First-principles data

* ScZr/a-Al2O3 stack: r2SCAN with HSE06 band edges (remark: a learned potential made the glass; doubtful) hole barrier 4.76 eV